PBE run on KCaWNbO₆ in F4̄3m finished: conventional cell volume (Z = 4) = 510.1 Å³, volume per atom = 12.75 Å³
PET-MAD-S 1.6 (machine-learned potential) run on TaMoN₂ in P3̄m1 finished: conventional cell volume = 41.66 Å³, number of formula units Z = 1
PBE+D3(BJ) run on PtSeTe in P3m1 finished: conventional cell volume (3 atoms) = 65.01 Å³
rev-vdW-DF2 run on Cd₄SnS₅ in I4/mmm finished: conventional cell volume = 435.4 Å³, number of atoms in the cell = 20, volume per atom = 21.77 Å³
r2SCAN+rVV10 run on NbPt₂S₂Se₄ in P3m1 finished: conventional cell volume = 190.0 Å³, number of formula units Z = 1
PBEsol run on Ba2Cu in P-3m1 finished: conventional cell volume (Z = 1) = 134.6 Å³
r2SCAN run on CrN in Pmmn finished: conventional cell volume = 134.6 Å³, number of formula units Z = 6
MACE-MPA-0 (machine-learned potential) run on YRuO₃ in Pnma finished: conventional cell volume = 234.6 Å³, number of atoms in the cell = 20
r2SCAN run on theta-TaN in P-6m2 finished: conventional cell volume = 21.63 Å³, number of formula units Z = 1
HSE06 run on silver indium selenide in R3̄m finished: conventional cell volume (hexagonal axes) = 272.3 Å³, number of formula units Z = 3
WC run on Mg₂WO₅ in Cmcm finished: conventional cell volume = 393.1 Å³, number of formula units Z = 4
PBE run on EuRhO₃ in Pnma finished: conventional cell volume (20 atoms) = 243.0 Å³
PET-OMAD-S (machine-learned potential) run on CaAl₂HfO₆ in P4/mmm finished: conventional cell volume (10 atoms) = 96.68 Å³
PBE run on GaBNSb in R3m finished: conventional cell volume (hexagonal axes) = 189.4 Å³, number of atoms in the cell = 12
r2SCAN run on KSrVO4 in Pnma finished: conventional cell volume (28 atoms) = 431.5 Å³, volume per atom = 15.41 Å³
r2SCAN run on CsTi2TaS6 in P-6c2 finished: conventional cell volume (20 atoms) = 533.2 Å³
PET-OMat-S (machine-learned potential) run on titanium monoselenide in P6̄m2 finished: conventional cell volume = 34.55 Å³, number of atoms in the cell = 2
PBEsol run on bismuth antimonate in Cmc2₁ finished: conventional cell volume (24 atoms) = 320.1 Å³, volume per atom = 13.34 Å³
rVV10 run on ZrMoSe₄ in Cm finished: conventional cell volume (Z = 4) = 559.8 Å³
r2SCAN+rVV10 run on Rh₇Si₆Te₈ in P2₁/c finished: conventional cell volume (42 atoms) = 813.5 Å³
r2SCAN run on chromium arsenide in P6₃/mmc finished: conventional cell volume (4 atoms) = 68.00 Å³, volume per atom = 17.00 Å³
MACE-MPA-0 (machine-learned potential) run on PdCo₂IrSi₈ in P2/m finished: conventional cell volume = 172.1 Å³, number of formula units Z = 1, volume per atom = 14.34 Å³
r2SCAN run on Bi₂RuTiO₆ in C2/m finished: conventional cell volume (20 atoms) = 254.4 Å³, volume per atom = 12.72 Å³
SevenNet-l3i5 (machine-learned potential) run on Ba₂ZrTiO₆ in Fm3̄m finished: conventional cell volume = 568.0 Å³, number of atoms in the cell = 40, volume per atom = 14.20 Å³
r2SCAN+rVV10 run on BiAuHfTe₄ in C2/m finished: conventional cell volume = 916.7 Å³, number of atoms in the cell = 28
PBE+D3(BJ) run on Si₄C₃Ge in Amm2 finished: conventional cell volume (Z = 2) = 199.4 Å³, volume per atom = 12.46 Å³
r2SCAN run on BaAgZn in P63/mmc finished: conventional cell volume (Z = 2) = 173.5 Å³
r2SCAN run on lithium orthotantalate in C2/m finished: conventional cell volume (16 atoms) = 149.1 Å³
PBEsol run on Fr₂BaSrF₆ in Fm3̄m finished: conventional cell volume (40 atoms) = 936.3 Å³
r2SCAN+rVV10 run on HgP₂ in R3m finished: conventional cell volume (hexagonal axes) = 205.0 Å³, number of formula units Z = 3
rev-vdW-DF2 run on NbTaS₂Se₂ in P3m1 finished: conventional cell volume = 125.1 Å³, number of formula units Z = 1
r2SCAN+rVV10 run on Sc₂SbTe₅ in C2/m finished: conventional cell volume = 1003 Å³, number of atoms in the cell = 32